{"compound": "Ca1 Cs2 F4", "space_group": "I4/mmm", "method": "EOM-CCSD", "mean F-center absorption energy (EOM-CCSD) [eV]": 3.02, "position of the lowest-energy component of the F-center band from equation-of-motion CCSD [eV]": 2.85, "F-center band splitting (EOM-CCSD) [eV]": 0.53}